First-principles data

r2SCAN gives Cs2NiSb2 (space group Immm) a volume of the conventional unit cell (Z = 2) of 386.4 Å³ and a volume per atom of 38.64 Å³.

PBEsol predicts that NbRu2Mo (space group P4mm) has a cell volume of 60.76 Å³ and a number of atoms in the cell of 4.

PET-OMat-S (machine-learned potential) predicts that SnGeN2 (space group Ima2) has a volume of the conventional unit cell of 230.0 Å³ and a number of formula units Z of 4.

r2SCAN+rVV10 predicts that Hf2WTe2 (space group I4/mmm) has a volume of the conventional unit cell of 231.5 Å³ and a number of atoms in the cell of 10.

PET-OMat-S (machine-learned potential) gives Sc2Ir2Zn (space group Immm) a cell volume V (Z = 2) of 178.4 Å³ and a volume per atom of 17.84 Å³.

LDA gives 4H-Ge a unit-cell volume (8 atoms) of 181.9 Å³.

GFN1-xTB (tight binding) gives SnPbSi6C4Ge4 (space group Amm2) a conventional cell volume of 547.3 Å³, a number of atoms in the cell of 32 and a volume per atom of 17.10 Å³.

r2SCANh gives Al11O15N (space group P1) a unit cell volume (27 atoms) of 245.7 Å³ and a volume per atom of 9.100 Å³.

LDA gives Mg3Zn2O5 (space group C2/m) a cell volume V (20 atoms) of 183.6 Å³ and a volume per atom of 9.181 Å³.

PBEsol+D3(BJ) gives Mg2SeI2 (space group P-3m1) a unit cell volume (Z = 1) of 130.9 Å³ and a volume per atom of 26.18 Å³.

EAM (force field) gives Fe2Pd8Ni (space group C2/m) a cell volume (22 atoms) of 306.6 Å³.

r2SCAN predicts that YCuO2 (space group P2/c) has a unit-cell volume of 115.5 Å³ and a number of formula units Z of 2.